With r2SCAN+U shifted to the HSE06 gap, we obtain for CoV<sub>3</sub>Sb<sub>2</sub>(PO<sub>4</sub>)<sub>6</sub> [P1] a zero-frequency electronic refractive index of 1.92, a high-frequency dielectric constant ε<sub>∞</sub> of 3.68, an optical constant n at 589 nm of 1.70, an optical anisotropy Δn in the long-wavelength limit of 0.099, a birefringence at 589 nm of 0.170 and a photon energy hν at the 1 per micron onset of direct absorption of 1.51 eV.

Calculations on RbAuPuSe<sub>3</sub> [Cmcm] with r2SCAN+rVV10 yield a hull distance of 0.0 meV atom⁻¹, an E<sub>coh</sub> of 4.01 eV/atom, a density of 7.57 g/cm^3 and a DFT+SOC formation energy of -1.281 eV/atom.

With r2SCAN+rVV10, we obtain for Rb<sub>3</sub>CmBr<sub>6</sub> [P2<sub>1</sub>/c] a formation energy per atom of -2.03 eV/atom.

With HSE06, we obtain for MgCrV(PO<sub>4</sub>)<sub>2</sub>F<sub>2</sub> [P1] a magnitude of the largest Cr magnetic moment within atomic spheres of 2.39 Bohr magnetons and a magnitude of the largest V magnetic moment within atomic spheres of 1.49 Bohr magnetons.

Calculations on LaZrF7 [P21] with r2SCAN yield a calculated smallest direct band-gap energy E<sub>g</sub>,dir of 7.04 eV.

Calculations on Co<sub>4</sub>NiPt<sub>4</sub>Cu [Cm] with PBEsol yield a lattice parameter a of 15.87 Å, a b lattice parameter of 2.652 Å, a c-axis lattice parameter of 6.198 Å, a density of 14.96 g/cm^3, a nearest-neighbor distance averaged over all atoms of 2.487 Å and an angle β between the conventional lattice vectors a and c of 104.4 °.

With r2SCAN, we obtain for Ti<sub>6</sub>C<sub>3</sub>O<sub>2</sub> [C2/m] a volume of 10.8 Å^3/atom.

With r2SCAN, we obtain for V<sub>2</sub>Ni<sub>3</sub>Pd [Pmm2] a compression modulus of 214 GPa.

With GW (G0W0 from r2SCAN), we obtain for Sr3HfSnO7 [I4mm] (on the lattice of Ca3HfSnO7) a calculated minimum direct band gap of 6.033 eV.

Calculations on SbClF3 [Pm] with r2SCAN+rVV10 yield a formation energy per atom of -2.08 eV/atom.

Calculations on Ba<sub>6</sub>Zn<sub>5</sub>In [Cmmm] with r2SCAN yield a reflectance at 450 nm of 66 %, a reflectance at 550 nm of 62 %, a reflectance at 633 nm of 57 % and a reflectance at 650 nm of 56 %.

With r2SCAN+U+rVV10, we obtain for Fe2ScI8 [C2/m] a T<sub>CW</sub> of -42 K.

Calculations on a neutral Cs self-interstitial in CsKCdSn [Amm2] (pure-element reservoirs, 32-atom supercell) with r2SCAN+D3(BJ)+SOC yield a formation enthalpy of 0.63 eV.

With r2SCAN, we obtain for Y2InPb3 [Cmmm] a reflectance at 450 nm of 61 %, a reflectance at 550 nm of 59 %, a reflectance at 633 nm of 61 % and a reflectance at 650 nm of 62 %.

Calculations on CsNaCeBr6 [P-31c] with r2SCAN+rVV10 yield a Na quadrupolar coupling constant C<sub>Q</sub> (absolute value) of 0.052 MHz, a highest nuclear quadrupole resonance frequency of sodium of 0.026 MHz, an EFG V<sub>zz</sub> (Ce) of -2.09 ×10²¹ V/m², a quadrupole asymmetry parameter for cerium of 0.00, an EFG V<sub>zz</sub> (Br) of 8.60 ×10²¹ V/m² and a quadrupole asymmetry parameter for bromine of 0.25.

Calculations on electrons as charge carriers in CaLa<sub>2</sub>Te<sub>4</sub> [I-42d] with r2SCAN + spin-orbit coupling yield a maximum PF/τ at room temperature with a Seebeck coefficient of at least 100 μV/K in magnitude of 14 ×10¹⁰ W/(m K² s).

With r2SCAN, we obtain for ordered NiGa<sub>0.5</sub>Al<sub>1.5</sub> [P-4m2] a formation energy per atom of -0.42 eV/atom.

Calculations on YMg<sub>2</sub>Rh<sub>2</sub> [P4/mbm] with r2SCAN yield a real part ε<sub>1</sub> of the complex permittivity for 633 nm light of 2.0 and an imaginary part of the dielectric function at 633 nm of 23.

With vdW-DF3-opt2, we obtain for ordered Hf<sub>0.5</sub>Zr<sub>0.5</sub>O<sub>2</sub> [P-4m2] (at p = 2.5 GPa) a volume of 11.0 Å^3/atom.

Calculations on TiNbPdAl [P4mm] with r2SCAN yield a formation energy per atom of -0.48 eV/atom.

Calculations on Cmcm InBr(010) on P4mm BaTiO3(100), fit 2 with r2SCAN+rVV10 with HSE06 band edges yield a VBM of InBr relative to BaTiO<sub>3</sub> of 2.76 eV and a CBM of InBr relative to BaTiO<sub>3</sub> of 0.783 eV.

Calculations on LiBeGe<sub>14</sub>Bi [F-43m] with r2SCAN yield a formation energy per atom of 0.04 eV/atom.

Calculations on AlZr<sub>4</sub>N<sub>2</sub>S [P-6m2] with r2SCAN yield an interband ε<sub>2</sub> averaged over 800–2500 nm of 34.

With PBEsol+DMFT at 600 K, we obtain for ScTi<sub>9</sub>N<sub>9</sub> [P-1] a relative DMFT spectral weight of the magnetic ions at the poorer gap edge (taken as 0 for no gap or a gap set by a wide band) of 0.00 %.